V₂Pd₃ intermetallic [I4/mmm], +1.5% uniaxial strain along [110]
functional: OFR2
density of states within about 0.2 eV of the Fermi level: 1.013 states/eV per atom